With r2SCAN, we obtain for monoclinic Zr$_8$CN$_2$ in #12 an abs. cross section per particle volume (small sphere in water, 400–700 nm) of 16 μm²/μm³ and an abs. cross section per particle volume (small sphere in water, 700–1350 nm) of 5.9 μm²/μm³.
With r2SCAN, we obtain for monoclinic PdCo$_2$Zr$_8$ in #12 an abs. cross section per particle volume (small sphere in water, 400–700 nm) of 13 μm²/μm³ and an abs. cross section per particle volume (small sphere in water, 700–1350 nm) of 4.1 μm²/μm³.
Calculations on tetragonal Cu$_9$Pt$_2$Pd in #123 with r2SCAN yield an abs. cross section per particle volume (small sphere in water, 400–700 nm) of 19 μm²/μm³ and an abs. cross section per particle volume (small sphere in water, 700–1350 nm) of 4.7 μm²/μm³.
Calculations on orthorhombic Au$_2$CaSr in #38 with r2SCAN yield an abs. cross section per particle volume (small sphere in water, 400–700 nm) of 34 μm²/μm³ and an abs. cross section per particle volume (small sphere in water, 700–1350 nm) of 8.2 μm²/μm³.
Calculations on Mg2Pd8Sb in Immm with r2SCAN yield an abs. cross section per particle volume (small sphere in water, 400–700 nm) of 21 μm²/μm³ and an abs. cross section per particle volume (small sphere in water, 700–1350 nm) of 4.8 μm²/μm³.
Calculations on tetragonal Al$_2$RuCo in #123 with r2SCAN yield an abs. cross section per particle volume (small sphere in water, 400–700 nm) of 21 μm²/μm³ and an abs. cross section per particle volume (small sphere in water, 700–1350 nm) of 7.2 μm²/μm³.
With r2SCAN, we obtain for Hf3ZrCo4 in R-3m an abs. cross section per particle volume (small sphere in water, 400–700 nm) of 10 μm²/μm³ and an abs. cross section per particle volume (small sphere in water, 700–1350 nm) of 7.8 μm²/μm³.
With r2SCAN, we obtain for YPt2Ag in P4/mmm an abs. cross section per particle volume (small sphere in water, 400–700 nm) of 12 μm²/μm³ and an abs. cross section per particle volume (small sphere in water, 700–1350 nm) of 2.7 μm²/μm³.
With r2SCAN, we obtain for BaGe in Cmcm an abs. cross section per particle volume (small sphere in water, 400–700 nm) of 11 μm²/μm³ and an abs. cross section per particle volume (small sphere in water, 700–1350 nm) of 5.0 μm²/μm³.
With r2SCAN, we obtain for Ta3P in P42/n an abs. cross section per particle volume (small sphere in water, 400–700 nm) of 12 μm²/μm³ and an abs. cross section per particle volume (small sphere in water, 700–1350 nm) of 4.3 μm²/μm³.
Calculations on AgIn4 in I4/m with r2SCAN yield an abs. cross section per particle volume (small sphere in water, 400–700 nm) of 4.5 μm²/μm³ and an abs. cross section per particle volume (small sphere in water, 700–1350 nm) of 1.2 μm²/μm³.
With r2SCAN, we obtain for tetragonal Al$_4$IrSrSi$_2$ in #123 an abs. cross section per particle volume (small sphere in water, 400–700 nm) of 12 μm²/μm³ and an abs. cross section per particle volume (small sphere in water, 700–1350 nm) of 5.7 μm²/μm³.
With r2SCAN, we obtain for Ca2Ir2In in C2/c an abs. cross section per particle volume (small sphere in water, 400–700 nm) of 14 μm²/μm³ and an abs. cross section per particle volume (small sphere in water, 700–1350 nm) of 6.1 μm²/μm³.
With r2SCAN, we obtain for monoclinic Sc$_3$AsOS in #11 an abs. cross section per particle volume (small sphere in water, 400–700 nm) of 17 μm²/μm³ and an abs. cross section per particle volume (small sphere in water, 700–1350 nm) of 16 μm²/μm³.
Calculations on tetragonal In$_2$LaCa in #123 with r2SCAN yield an abs. cross section per particle volume (small sphere in water, 400–700 nm) of 18 μm²/μm³ and an abs. cross section per particle volume (small sphere in water, 700–1350 nm) of 4.7 μm²/μm³.
With r2SCAN, we obtain for GdPd3 in Pm-3m an abs. cross section per particle volume (small sphere in water, 400–700 nm) of 7.5 μm²/μm³ and an abs. cross section per particle volume (small sphere in water, 700–1350 nm) of 6.7 μm²/μm³.
With r2SCAN, we obtain for rhombohedral RuMn$_2$N in #160 an abs. cross section per particle volume (small sphere in water, 400–700 nm) of 11 μm²/μm³ and an abs. cross section per particle volume (small sphere in water, 700–1350 nm) of 4.2 μm²/μm³.
Calculations on hexagonal Ni$_2$MgSi in #194 with r2SCAN yield an abs. cross section per particle volume (small sphere in water, 400–700 nm) of 24 μm²/μm³ and an abs. cross section per particle volume (small sphere in water, 700–1350 nm) of 7.5 μm²/μm³.
With r2SCAN, we obtain for tetragonal In$_3$WHf$_4$ in #123 an abs. cross section per particle volume (small sphere in water, 400–700 nm) of 12 μm²/μm³ and an abs. cross section per particle volume (small sphere in water, 700–1350 nm) of 4.2 μm²/μm³.
With r2SCAN, we obtain for hexagonal Ag$_3$Sc$_5$ in #193 an abs. cross section per particle volume (small sphere in water, 400–700 nm) of 23 μm²/μm³ and an abs. cross section per particle volume (small sphere in water, 700–1350 nm) of 7.0 μm²/μm³.
With r2SCAN, we obtain for cubic AuCo$_5$S$_8$ in #216 an abs. cross section per particle volume (small sphere in water, 400–700 nm) of 14 μm²/μm³ and an abs. cross section per particle volume (small sphere in water, 700–1350 nm) of 5.7 μm²/μm³.
Calculations on Mo3PdN in Pm-3m with r2SCAN yield an abs. cross section per particle volume (small sphere in water, 400–700 nm) of 12 μm²/μm³ and an abs. cross section per particle volume (small sphere in water, 700–1350 nm) of 4.0 μm²/μm³.
With r2SCAN, we obtain for orthorhombic Pd$_2$PrSi in #62 an abs. cross section per particle volume (small sphere in water, 400–700 nm) of 17 μm²/μm³ and an abs. cross section per particle volume (small sphere in water, 700–1350 nm) of 4.6 μm²/μm³.
Calculations on rhombohedral Zr$_2$CBi in #160 with r2SCAN yield an abs. cross section per particle volume (small sphere in water, 400–700 nm) of 16 μm²/μm³ and an abs. cross section per particle volume (small sphere in water, 700–1350 nm) of 6.6 μm²/μm³.